Simulation summary

compound	space group	system	theory	cubic anharmonic force as a percentage of the harmonic force at classical thermal displacements	percent 4-phonon contribution to τ⁻¹ of heat-carrying phonons	wave-like tunneling share of κ_L in percent
SrZnO2	Pnma, orthorhombic	at 300 kelvin	r2SCAN	21	6	6
ordered PtSe0.5S1.5	C2/m, monoclinic	at 600 kelvin	r2SCAN+rVV10	19	12	1